NbIr$_3$(110) on a trigonal Si$_3$N$_4$(10$\bar{1}$0) substrate was studied in r²SCAN+rVV10 with HSE06 band edges (remark: this method failed a lab check: a barrier's change between two metals on one substrate), where its electron barrier equals 3.60 eV and its hole barrier equals 2.54 eV.
Dy1 K3 O7 Si2 in P6$_3$/mcm, hexagonal was studied in r2SCAN, where its electrons per atom (filled shells, K 3p) equals 6.0, its band centre from the valence band top (filled shells, K 3p) equals -12.02 eV, its electrons per atom (filled shells, Dy 5d) equals 1.3, its band centre from the valence band top (filled shells, Dy 5d) equals -2.72 eV, its electrons per atom (filled shells, Si 3p) equals 0.9 and its band centre from the valence band top (filled shells, Si 3p) equals -3.68 eV.
Within r²SCAN+rVV10, K2ZrAs2S6 in P-3 is found to have an electrons per atom (filled shells, S 3p) of 4.7 and a band centre from the valence band top (filled shells, S 3p) of -2.00 eV.
Within r2SCAN, the (100) surface of Na2CdSnS4 in I-4 is found to have a surface energy of 0.43 J/m².